Calculated properties

Y₂ScAg (space group P4mm, tetragonal) | r²SCAN+SOC | unit cell volume 106.8 Å³ | number of atoms in the cell 4
Be₃ZnSe₄ (space group P4̄3m, cubic) | GFN1-xTB (tight binding) | unit cell volume 149.6 Å³ | number of atoms in the cell 8
InAl3P4 (space group I-42m) | r2SCAN | unit cell volume 346.1 Å³ | number of formula units Z 2 | volume per atom 21.63 Å³
α-cristobalite-like CO2 (space group P41212) | PBE+D3 | unit cell volume 91.51 Å³ | number of formula units Z 4
NiTi(BO₃)₂ (space group R3̄, rhombohedral) | PBE | unit cell volume (hexagonal axes) 274.5 Å³ | number of atoms in the cell 30
TaW₂ (space group Cmme, orthorhombic) | PET-OMat-S (machine-learned potential) | unit cell volume 201.4 Å³ | number of formula units Z 4
MgAlGaO₄ (space group Cm, monoclinic) | PBEsol | unit cell volume (28 atoms) 276.1 Å³
AgInS₂ (space group Pmn2₁, orthorhombic) | r2SCAN | unit cell volume 199.7 Å³ | number of formula units Z 2
Hf₆ON₂ (space group P3̄1m, trigonal) | r2SCAN | unit cell volume (9 atoms) 137.5 Å³
La₆Sn₃Se₂ (space group I4/mmm, tetragonal) | r2SCAN | unit cell volume 802.8 Å³ | number of atoms in the cell 22
coloradoite (HgTe) | r2SCAN | unit cell volume (8 atoms) 284.8 Å³ | volume per atom 35.60 Å³
La2Sb2O4I3Br (space group I4mm) | rev-vdW-DF2 | unit cell volume (24 atoms) 574.6 Å³
K₃Ir₂Zn₇ (space group I4/mmm, tetragonal) | r²SCAN+rVV10 | unit cell volume 616.8 Å³ | number of formula units Z 2
LiNpCu2P2 (space group P-3m1) | r2SCAN | unit cell volume (6 atoms) 91.62 Å³
Ta3SeI7 (space group P63mc) | PBE+D3(BJ) | unit cell volume (22 atoms) 660.5 Å³
Au₈OF₆ (space group R3̄, rhombohedral) | r²SCAN+D3(BJ)-ATM | unit cell volume (hexagonal axes) 694.7 Å³ | number of formula units Z 3